DFT results

With r²SCAN shifted to the HSE06 gap, we obtain for monoclinic RbSbB2O6 (Cc, No. 9) a refractive index at 589 nm at 12° to the c axis of 1.64, a n_b(589 nm) of 1.70 and a refractive index at 589 nm for light polarized at 48° to a of 1.72. Calculations on trigonal thallium(I) nitrite (P3121, No. 152) with r²SCAN shifted to the HSE06 gap yield a n(E ⊥ c) at 589 nm of 2.07 and an index of refraction along c at a wavelength of 589 nm of 2.16. Calculations on triclinic Hf2ON2 (P1, No. 1) with r²SCAN shifted to the HSE06 gap yield a refractive index at 589 nm at 26° to the c axis of 2.55, a real part of the refractive index at 589 nm with the electric field 26° off the b axis of 2.57 and a refractive index at 589 nm for light polarized at 44° to a of 2.59. Calculations on monoclinic K3HoBi2Se6 (C2/m, No. 12) with r²SCAN+rVV10 shifted to the HSE06 gap yield a refractive index n for 589 nm light polarised normal to (001) of 2.76, a n (E ∥ a, λ = 589 nm) of 3.18 and a n_b(589 nm) of 3.18. Calculations on orthorhombic MgTiO(BO3) (Pmc21, No. 26) with r²SCAN+U shifted to the HSE06 gap yield a n (E ∥ a, λ = 589 nm) of 1.85, a n_b(589 nm) of 1.90 and an index of refraction along c at a wavelength of 589 nm of 1.84. Calculations on Tl2Zn2CrSe4 (C2/m) with r²SCAN+rVV10 shifted to the HSE06 gap yield a n_b(589 nm) of 3.02, a refractive index at 589 nm at 28° to the c axis of 3.07 and a refractive index at 589 nm for light polarized at 45° to a of 3.31. Calculations on Cs2TlCl3 (R-3c) with r²SCAN+rVV10 shifted to the HSE06 gap yield a n(E ⊥ c) at 589 nm of 1.77 and an index of refraction along c at a wavelength of 589 nm of 1.82. Calculations on monoclinic Ca2PbBr6 (C2/m, No. 12) with r²SCAN+rVV10 shifted to the HSE06 gap yield a refractive index at 589 nm for light polarized at 37° to a of 1.94, a n_b(589 nm) of 2.00 and a refractive index at 589 nm at 43° to the c axis of 2.02. With r²SCAN+rVV10 shifted to the HSE06 gap, we obtain for monoclinic Rb2SrThSe4 (P2/m, No. 10) a refractive index at 589 nm at 38° to the c axis of 2.22, a n_b(589 nm) of 2.35 and a refractive index at 589 nm for light polarized at 20° to a of 2.36. With r²SCAN shifted to the HSE06 gap, we obtain for Li5AlSi2O8 (C2) a refractive index at 589 nm at 18° to the c axis of 1.57, a n_b(589 nm) of 1.58 and a refractive index at 589 nm for light polarized at 18° to a of 1.59. With r²SCAN shifted to the HSE06 gap, we obtain for monoclinic CaGaNbO5 (C2/c, No. 15) a n_b(589 nm) of 2.02, a 589 nm index of refraction with vibration direction approximately normal to (100) of 2.04 and a refractive index at 589 nm at 9° to the c axis of 2.06. With r²SCAN shifted to the HSE06 gap + spin-orbit coupling, we obtain for orthorhombic Rb3TaPo2S2 (Fmm2, No. 42) a n (E ∥ a, λ = 589 nm) of 2.29, a n_b(589 nm) of 2.94 and an index of refraction along c at a wavelength of 589 nm of 2.52. With r²SCAN shifted to the HSE06 gap, we obtain for monoclinic RbLu(NH2)4 (C2/c, No. 15) a refractive index at 589 nm for light polarized at 43° to a of 1.66, a refractive index at 589 nm at 17° to the c axis of 1.69 and a n_b(589 nm) of 1.70. With r²SCAN+rVV10 shifted to the HSE06 gap, we obtain for Sr2ZnSbN (P21/m) a refractive index at 589 nm at 5° to the c axis of 3.00, a 589 nm index of refraction with vibration direction approximately normal to (100) of 3.36 and a n_b(589 nm) of 3.88. With r²SCAN shifted to the HSE06 gap, we obtain for orthorhombic Rb2ZnO2 (Ibam, No. 72) a n (E ∥ a, λ = 589 nm) of 1.80, a n_b(589 nm) of 1.78 and an index of refraction along c at a wavelength of 589 nm of 1.84. Calculations on CuIn2Se3I (Cm) with r²SCAN+rVV10 shifted to the HSE06 gap yield a n_b(589 nm) of 2.91, a refractive index n at 589 nm for polarisation normal to (100) of 2.93 and an index of refraction along c at a wavelength of 589 nm of 3.11.